{"compound": "monoclinic BMn2O4", "space_group": "P21/c", "method": "r²SCAN+U", "wavenumber of the softest optical phonon [cm⁻¹]": 84}